Crystal  Symmetry  Method  Result
TiTaMo3S10  Cm, #8  r2SCAN  volume of the conventional unit cell 578.1 Å³; number of formula units Z 2
Ba2Al3GaO8  P3, #143  OFR2  unit-cell volume 209.3 Å³; number of formula units Z 1; volume per atom 14.95 Å³
TaNbB4  Immm, #71  PBEsol  unit cell volume 108.8 Å³; number of formula units Z 2
Ba2PtTiO6  Fm-3m, #225  r2SCAN  unit cell volume 515.2 Å³; number of formula units Z 4
joséite-B (Bi4Te2S)  -  r2SCAN+D3(BJ)  volume of the unit cell (hexagonal axes, Z = 3) 686.5 Å³
Ca2ZrTiO6  P4/mmm, #123  MACE-MPA-0 (machine-learned potential)  unit cell volume 131.6 Å³; number of formula units Z 1; volume per atom 13.16 Å³
Cr4AgHgSe8  F-43m  r2SCAN  unit-cell volume (56 atoms) 1244 Å³; volume per atom 22.21 Å³
zinc-blende CdS  F-43m  LDA  unit cell volume 190.1 Å³; number of atoms in the cell 8; volume per atom 23.76 Å³
MgAlSbTe  Pmn2_1, #31  r2SCAN+rVV10  volume of the unit cell 249.7 Å³; number of atoms in the cell 8; volume per atom 31.21 Å³
NaCuMnSe2  P3m1  SevenNet-0 (machine-learned potential)  unit cell volume (5 atoms) 107.0 Å³; volume per atom 21.41 Å³
HfTiZr2O8  C222  MACE-MPA-0+D3(BJ) (machine-learned potential)  unit cell volume 331.2 Å³; number of formula units Z 2
C14H20O3  P-1, #2  r2SCAN+rVV10  volume of the conventional unit cell 575.0 Å³; number of atoms in the cell 74